DFT results

tetragonal InGaAs2(001) [zincblende (100)]/cubic ZnSe(100) heterojunction, coincidence cell 2 by HSE06 (remark: not checked against measurements) -> valence band offset ΔEv (positive if lower in ZnSe) 0.64 eV, conduction band offset ΔEc (positive if lower in ZnSe) -1.12 eV
P-4m2 Ga2AsP(100) [zincblende (110)] on P-3m1 BaMg2As2(0001) by r²SCAN+rVV10 with HSE06 band edges -> valence band offset ΔEv (positive if lower in BaMg2As2) 0.270 eV, conduction band offset ΔEc (positive if lower in BaMg2As2) 0.456 eV
R-3m AgScO2(01-12) on Pm-3m SrTiO3(110) by r²SCAN+rVV10 with HSE06 band edges -> valence band offset ΔEv (positive if lower in SrTiO3) 0.909 eV, conduction band offset ΔEc (positive if lower in SrTiO3) 1.10 eV
cubic ScN(100)/monoclinic Zn3Mo2O9(10-2) heterojunction by r²SCAN+rVV10 with HSE06 band edges -> valence band offset ΔEv (positive if lower in Zn3Mo2O9) 2.12 eV, conduction band offset ΔEc (positive if lower in Zn3Mo2O9) -1.36 eV